DFT results

Within r2SCAN + spin-orbit coupling, O₆RhSr₂Ta (space group I4/m) (remark: The undoped crystal's own electrons and holes change the coefficient by 10 μV/K or more up to 10¹⁸ per cm³ at 900 K, and the second set's often at heavier doping and lower temperature too. Those values hang on the gap, and on giving electrons and holes the same relaxation time. r2SCAN usually makes a gap too narrow. HSE06 gives these bands a gap of 2.99 eV) is found to have a thermoelectric power of the undoped crystal at 900 K of -647 uV/K.